Computed values

Calculations on a N dopant on an O site in Y$_{2}$O$_{4}$ (space group C2/m, monoclinic) (chemical potentials from equilibrium with the compound's decomposition products, position 4i, (x, y, z) = (0.41, 0, 0.56)) with r2SCAN with HSE06 band edges yield a defect formation enthalpy with the Fermi energy at midgap of 4.11 eV.

With r2SCAN with HSE06 band edges, we obtain for a Li dopant on a Ca site in calcium nitride fluoride (space group Fd$\bar{3}$m, cubic) (in the growth regime where the defect forms most readily) (remark: further charges may be stable) a defect formation enthalpy with the Fermi energy at midgap of 0.78 eV.

Calculations on a Pm dopant on a Sr site in Ruddlesden–Popper Ti$_{2}$Sr$_{3}$O$_{7}$ (4e position (0, 0, 0.18), grown under conditions most conducive to this defect) with r2SCAN with HSE06 band edges (remark: Its formation energy is below zero at every Fermi level, so either the crystal takes up this defect in bulk, or a competing phase that would limit it isn't listed) yield a defect formation enthalpy with the Fermi energy at midgap of -2.09 eV.

Calculations on a Ni dopant on a Zn site in ZnBaPF (space group P4/nmm, tetragonal) (in the growth regime where the defect forms most readily) with r2SCAN with HSE06 band edges yield a defect formation enthalpy with the Fermi energy at midgap of 0.89 eV.

Calculations on H in an interstitial position in Sc$_{3}$YO$_{6}$ (space group Ia$\bar{3}$, cubic) (in the growth regime where the defect forms most readily) with r2SCAN with HSE06 band edges yield a defect formation enthalpy with the Fermi energy at midgap of 0.94 eV.

With r2SCAN with HSE06 band edges, we obtain for a N dopant on an O site in aluminium tantalate (space group C2/m, monoclinic) (4i site at (0.36, 0, 0.3), under the growth conditions most favorable for the defect) (remark: further charges may be stable) a defect formation enthalpy with the Fermi energy at midgap of 1.99 eV.

With r2SCAN+rVV10 with HSE06 band edges, we obtain for a vacant Ca site in AuCa$_{2}$Sb (space group Fm$\bar{3}$m, cubic) (in the growth regime where the defect forms most readily) a defect formation enthalpy with the Fermi energy at midgap of 0.31 eV.

Calculations on Cr on Zn's site in BaSrZn2O2Se2 (space group P3m1) (site 1c at 2/3 1/3 0.77, in the growth that favours it most) with r2SCAN with HSE06 band edges (remark: further charges may be stable) yield a defect formation enthalpy with the Fermi energy at midgap of 1.96 eV.

Calculations on a Mg dopant on a Ga site in GaInAg$_{2}$Te$_{4}$ (space group I$\bar{4}$, tetragonal) (in the growth regime where the defect forms most readily) with r2SCAN+rVV10 with HSE06 band edges yield a defect formation enthalpy with the Fermi energy at midgap of 0.25 eV.

Calculations on F on O's site in parawollastonite (CaSiO3) (space group P21/c) (site 4e at 0.24 0.63 0.01, in the growth that favours it most) with r2SCAN with HSE06 band edges yield a defect formation enthalpy with the Fermi energy at midgap of 0.40 eV.

With r2SCAN with HSE06 band edges, we obtain for F on S's site in AgCd2AlS4 (space group I-42m) (in the growth that favours it most) (remark: further charges may be stable) a defect formation enthalpy with the Fermi energy at midgap of 1.44 eV.

With r2SCAN+rVV10 with HSE06 band edges, we obtain for a vacant Cd site in ordered Cd$_{0.5}$Zn$_{0.5}$Se (space group R3m, rhombohedral) (in the growth regime where the defect forms most readily) (remark: further charges may be stable) a defect formation enthalpy with the Fermi energy at midgap of 1.23 eV.